Computed values

The (011) face of Ti4BaO9 [Pmmn] (top layer BaO, then O, from the bulk band edges) was studied in r²SCAN, where its surface ionization energy equals 5.89 eV.

Within PBEsol, a sheet of Cu2CrS4 is found to have an ionization potential of 5.38 eV.

Within r²SCAN, the (010) face of ordered Mg0.25Zn0.75S [Pm] (top layer MgZnS2, then Zn2S2, from the bulk band edges) is found to have a surface ionization energy of 6.14 eV.

The (001) face of CoCu2SiO5 [C2/m] (top layer O, then 2 Cu, from the bulk band edges) was studied in r2SCAN+U, where its surface ionization energy equals 5.66 eV.

A 2D slab of rhombohedral CrI3 (2 layers thick) was studied in MVS, where its surface ionization energy equals 6.39 eV.

Within r²SCAN, the (11-20) surface of ZnGaAsS [R3m] is found to have a surface ionization energy of 5.53 eV.

Within r²SCAN, the (001) face of RbGe3As3 [Pnma] is found to have a surface ionization energy of 3.00 eV.

Within r²SCAN, a (100) film of Cs2MoOF5 (about 10 Å thick ({110} on the underlying cubic axes)) is found to have an ionization potential of 4.85 eV.

The (101) face of In2CuAgTe4 [I-4] (top layer Cu, then Te and Ag, from the bulk band edges) was studied in HSE06, where its surface ionization energy equals 5.32 eV.

Within LDA, a 2D slab of SiP [R3m] (1 monolayer) is found to have a surface ionization energy of 6.27 eV.

Within HSE06, the (100) face of Ca2Ge3O8 [C2/m] (top layer Ca, then 4 O, from the bulk band edges) is found to have a surface ionization energy of 4.17 eV.

Within r²SCAN, the (0001) face of Li4OF2 [R-3m] is found to have a surface ionization energy of 5.64 eV.